ZnS2 (space group Pa-3) was studied in PBEsol, where its unit cell volume (12 atoms) equals 204.5 Å³.

Within r²SCAN, NiPdSi2 (space group P4mm) is found to have a unit cell volume (4 atoms) of 51.30 Å³.